When BaPbO3 (Imma) is calculated with B3LYP, the magnetic moment is 0.0 Bohr magnetons per atom. We ran HSE06 on orthorhombic Mn2FePb3 (Cmmm, #65) and found that its magnetic moment is 1.7 Bohr magnetons per atom.